Calculated properties

We ran r²SCAN+rVV10 on Zr6MnSnPb in P-6 and found that its cell volume V is 194.0 Å³, its number of formula units Z is 1 and its volume per atom is 21.55 Å³.
When Cs2LiInF6 in Fm-3m is calculated with r²SCAN, the conventional cell volume is 656.0 Å³ and the number of formula units Z is 4.